Calculations on VPd2Cu [I4/mmm] (double counting: fixed, bands: pbesol, kelvin: 600) with PBEsol+DMFT at 600 K with a fixed double counting yield a magnetic ions' share of the states at the poorer edge of the gap by DMFT, taken as 0 if there is no gap or a wide band sets it of 0.00 %.

Calculations on NiPd3Cu2 [P4/mmm] (double counting: fixed, bands: r2scan, kelvin: 600) with r2SCAN+DMFT at 600 K with a fixed double counting yield a magnetic ions' share of the states at the poorer edge of the gap by DMFT, taken as 0 if there is no gap or a wide band sets it of 0.00 %.

Calculations on ZrNbSn [I4/mmm, no. 139] with r2SCAN+DMFT at 600 K with a fixed double counting yield a magnetic ions' share of the states at the poorer edge of the gap by DMFT, taken as 0 if there is no gap or a wide band sets it of 0.00 %.

With r2SCAN+DMFT at 600 K, we obtain for Ti3VO5 [Cm, no. 8] (double counting: following, bands: r2scan, kelvin: 600) a magnetic ions' share of the states at the poorer edge of the gap by DMFT, taken as 0 if there is no gap or a wide band sets it of 0.00 %.

With r2SCAN+DMFT at 600 K with a fixed double counting, we obtain for FeGa6Ge2 [P-62m, no. 189] a magnetic ions' share of the states at the poorer edge of the gap by DMFT, taken as 0 if there is no gap or a wide band sets it of 0.00 % and a mean lasting moment of the Fe atoms by DMFT of 0.47 μB.

With PBEsol+DMFT at 600 K with a fixed double counting, we obtain for Hf2Mn3Al [P63/mmc, no. 194] (double counting: fixed, bands: pbesol, kelvin: 600) a magnetic ions' share of the states at the poorer edge of the gap by DMFT, taken as 0 if there is no gap or a wide band sets it of 0.00 %.

With r2SCAN+DMFT at 600 K with a fixed double counting, we obtain for awaruite (FeNi3) (double counting: fixed, bands: r2scan, kelvin: 600) a magnetic ions' share of the states at the poorer edge of the gap by DMFT, taken as 0 if there is no gap or a wide band sets it of 0.00 % and a mean lasting moment of the Fe atoms by DMFT of 2.51 μB.

With PBEsol+DMFT at 600 K with a fixed double counting, we obtain for Fe3NiPd4Al8 [Pm-3m, no. 221] (double counting: fixed, bands: pbesol, kelvin: 600) a magnetic ions' share of the states at the poorer edge of the gap by DMFT, taken as 0 if there is no gap or a wide band sets it of 0.00 %.

With r2SCAN+DMFT at 600 K with a fixed double counting, we obtain for NiPdSn2 [P-3m1] (double counting: fixed, bands: r2scan, kelvin: 600) a magnetic ions' share of the states at the poorer edge of the gap by DMFT, taken as 0 if there is no gap or a wide band sets it of 0.00 %.

Calculations on TiFe [Pm-3m] (u: 1.0, j: 0.2, double counting: fixed, bands: r2scan, kelvin: 600) with r2SCAN+DMFT at 600 K with U = 1 eV, J = 0.2 eV and a fixed double counting yield a magnetic ions' share of the states at the poorer edge of the gap by DMFT, taken as 0 if there is no gap or a wide band sets it of 0.00 %.